DFT results

Crystal, Space group, Functional, Linear dichroism of the O K edge [Mb], Depth of the O K edge's first peak under the conduction band by the Bethe-Salpeter equation [eV]
ScAlO3 perovskite, Pnma, BSE on r2SCAN, 0.78, 0.9